[r²SCAN+rVV10] GeMoTe₆ (#12): unit-cell volume = 922.6 Å³, number of formula units Z = 4
[r²SCAN+U] ramsdellite MnO2 (Pnma): unit-cell volume (Z = 4) = 119.6 Å³
[hybrid DFT (HSE06)] K₄Cu₄Se₃S (#44): unit-cell volume (24 atoms) = 576.5 Å³, volume per atom = 24.02 Å³
[DFT-PBEsol] La2O (P63mc): unit-cell volume = 147.3 Å³, number of atoms in the cell = 6
[DFT-PBEsol] VPd7 (Fm-3m): unit-cell volume = 459.6 Å³, number of atoms in the cell = 32, volume per atom = 14.36 Å³
[r²SCAN+rVV10] 3R-MoSe₂: unit-cell volume (hexagonal axes) = 186.3 Å³, number of formula units Z = 3
[DFT (r2SCAN)] Mn₃Co₂As₅ (#194): unit-cell volume = 318.0 Å³, number of atoms in the cell = 20
[PET-OMAD-S (machine-learned potential)] Pb₃Ge₅ (#8): unit-cell volume (16 atoms) = 445.3 Å³
[DFT (r2SCAN)] CsRbTeSe (P3m1): unit-cell volume = 186.8 Å³, number of formula units Z = 1, volume per atom = 46.71 Å³
[DFT (r2SCAN)] IrO₂ (#205): unit-cell volume = 116.3 Å³, number of formula units Z = 4
[DFT-PBEsol] In₂TiN₃ (#65): unit-cell volume (Z = 4) = 281.1 Å³, volume per atom = 11.71 Å³
[PET-MAD-S 1.6 (machine-learned potential)] Au₂SnP₂ (#164): unit-cell volume (Z = 1) = 97.85 Å³, volume per atom = 19.57 Å³
[hybrid DFT (HSE06)] NiMn₂TiO₆ (#146): unit-cell volume (hexagonal axes) = 303.7 Å³, number of formula units Z = 3
[WC] Al₄P₃As (#38): unit-cell volume = 337.2 Å³, number of formula units Z = 2, volume per atom = 21.08 Å³
[SevenNet-0 (machine-learned potential)] CMn₂ (#164): unit-cell volume (3 atoms) = 30.80 Å³
[vdW-DF3-opt1] Cs₄Au₄Se₂TeS (#44): unit-cell volume = 843.8 Å³, number of formula units Z = 2
[SevenNet-l3i5 (machine-learned potential)] Li₂TaNbSe₆ (#148): unit-cell volume (hexagonal axes) = 658.2 Å³, number of formula units Z = 3
[DFT (r2SCAN)] Ag₂HgSnSe₂S₂ (#5): unit-cell volume (Z = 2) = 420.9 Å³
[DFT (r2SCAN)] Fe6Ga2Al (C2/m): unit-cell volume (18 atoms) = 225.4 Å³
[hybrid DFT (HSE06)] YCu₃O₃ (#13): unit-cell volume (42 atoms) = 589.7 Å³
[r²SCAN+rVV10] Mg₇MoSn₈Sb₁₆ (#81): unit-cell volume (Z = 1) = 1089 Å³
[MACE-MPA-0 (machine-learned potential)] CsKO (#216): unit-cell volume (12 atoms) = 326.5 Å³
[DFT-PBEsol] Ba₂CaB₆O₁₂ (#148): unit-cell volume (hexagonal axes, Z = 3) = 776.2 Å³
[hybrid DFT (HSE06)] BaAu₂GeSe₄ (#23): unit-cell volume = 461.0 Å³, number of atoms in the cell = 16